DFT results

formula	symmetry	functional	magnetocrystalline anisotropy energy per unit volume [MJ/m³]	magneto-crystalline anisotropy energy E_MCA [meV per magnetic atom]
NaMnBO3	C2/c	r²SCAN + SOC	0.014	0.0055